Task: estimate the LDA result for tetragonal intermetallic RuRh₂In₃ (space group I4/mmm).
Answer: mean density of states in a window of roughly ±0.4 eV centred on E_F 0.350 states/eV per atom

Q: What does r2SCAN+rVV10 shifted to the HSE06 gap give for monoclinic P₂Se (space group Pm)?
A: The static refractive index n(0) is 2.89, the clamped-ion dielectric permittivity ε(∞) is 8.35, the refractive index at a wavelength of 589 nm is 3.32, the birefringence Δn at long wavelengths is 0.485, the birefringence (λ = 589 nm) is 0.570 and the direct-transition absorption onset at α = 1 × 10⁴ cm⁻¹ is 1.93 eV.

Q: What does r²SCAN give for rhombohedral intermetallic Sc₄NiRh₂Ag (space group R3̄m)?
A: The interband contribution to ε_2 at 0.5 eV is 96, the interband contribution to ε_2 at 0.75 eV is 39, the interband contribution to ε_2 at 1 eV is 16, the interband contribution to ε_2 at 1.25 eV is 10, the interband contribution to ε_2 at 1.5 eV is 9.1 and the interband contribution to ε_2 at 2 eV is 8.0.

Task: estimate the HSE06+BSE result for rhombohedral SrB₂PtO₆ (space group R3̄) (under biaxial strain of -2.4% in the (0001) plane).
Answer: optical gap (lowest bright exciton) 3.795 eV

Task: estimate the r2SCAN shifted to the HSE06 gap result for monoclinic lanthanum dysprosium sulfide (LaDy₃S₆) (space group P2₁/m).
Answer: static refractive index n(0) 2.49, clamped-ion dielectric permittivity ε(∞) 6.19, refractive index at a wavelength of 589 nm 2.66, birefringence Δn at long wavelengths 0.024, birefringence (λ = 589 nm) 0.030 and direct-transition absorption onset at α = 1 × 10⁴ cm⁻¹ 2.57 eV

Task: estimate the r²SCAN result for tetragonal intermetallic V₇Ir (space group I4/mmm).
Answer: plasma frequency ω_p 5.09 eV, root-mean-square Fermi velocity 3.80 ×10⁵ m/s, product of resistivity and mean free path 7.99 ×10⁻¹⁶ Ω m², minimum plasma frequency 4.01 eV, largest principal value of ω_p 5.55 eV and ρλ product along the best axis 6.74 ×10⁻¹⁶ Ω m²

Task: estimate the r2SCAN+rVV10 with HSE06 band edges result for O on the P site in CuPt-ordered In₂AsP (defect formation energy minimized over growth conditions).
Answer: defect formation energy of the +1 charge state for E_F at the valence band edge 1.15 eV, defect formation energy of the 0 charge state for E_F at the valence band edge 1.94 eV and defect formation energy of the -1 charge state for E_F at the valence band edge 2.98 eV

Q: What does r2SCAN+rVV10 give for orthorhombic intermetallic K₃AlBi₂ (space group Ibam)?
A: The n-type DOS effective mass is 0.12 mₑ, the electron effective density of states (Nc) at 300 K is 9.9e+17 cm^-3, the energy of the next conduction band above the lowest one is 1.04 eV, the effective hole mass is 1.4 mₑ, the m*_DOS,h is 2.0 mₑ and the N_v at 300 K is 7.3e+19 cm^-3.

Task: estimate the r2SCAN+rVV10 result for the (001) surface of CsSmSiS4 (space group P212121) (ending in Cs over S) (remark: 4f levels left out).
Answer: azimuthally averaged tensile surface stress 0.1 N/m

Q: What does r2SCAN + spin-orbit coupling give for CaCu4As2 (space group R-3m) (remark: The undoped crystal's own electrons and holes change the coefficient by 10 μV/K or more up to 10²¹ per cm³ at 300 K, up to 10²¹ at 600 K and up to 10²¹ at 900 K, and the second set's often at heavier doping and lower temperature too. Those values, of which some even have their sign reversed, hang on the overlap, and on giving electrons and holes the same relaxation time. r2SCAN can close a real gap. HSE06 gives these bands no gap)?
A: The Seebeck coefficient S of the undoped material at 300 K is -10 μV K⁻¹, the Seebeck coefficient S of the undoped material at 600 K is -18 μV K⁻¹ and the Seebeck coefficient S of the undoped material at 900 K is -22 μV K⁻¹.

Q: What does r²SCAN give for Rb3Ca2PuO6 (space group C2/m)?
A: The separation of the two highest valence bands in the VBM spin channel is 0.01 eV.

Task: estimate the r2SCAN with HSE06 band edges result for Se on the P site in monoclinic barium platinum phosphide (BaPt₂P₃) (space group P2₁/c) (4e site at (0.07, 0.12, 0.57), most favorable growth conditions for the defect).
Answer: defect formation energy of the +1 charge state for E_F at the valence band edge 1.08 eV and defect formation energy of the 0 charge state for E_F at the valence band edge 1.54 eV

Task: estimate the r2SCAN shifted to the HSE06 gap result for cubic calcium platinum oxide (Ca₆PtO₈) (space group Fm3̄m).
Answer: direct-transition absorption onset at α = 10 × 10⁴ cm⁻¹ 5.38 eV, linear absorption coefficient (direct transitions, 589 nm) 0.00 per μm and photovoltaic efficiency limit of a 0.5 μm film from direct optical transitions 0.0 %

Task: estimate the r²SCAN result for orthorhombic intermetallic BaPdPtGa₃ (space group Cmcm).
Answer: enthalpy of formation -0.66 eV/atom

Task: estimate the HSE result for the complex formed by a vacancy on the O sublattice and Mg on the Zn site in monoclinic IGZO (space group P2/m) (ordered alloy).
Answer: total magnetisation (charge state +2) 0 μ_B and total magnetisation (charge state 0) 0 μ_B

Task: estimate the r²SCAN result for trigonal Zr₃C₂N (101̄2) (space group P3̄m1) (remark: on (10−12), O next to Zr, H to C and Zr).
Answer: r2SCAN activation energy for dissociation of adsorbed H₂O 0.22 eV and r2SCAN saddle-point energy for H₂O dissociation -0.522 eV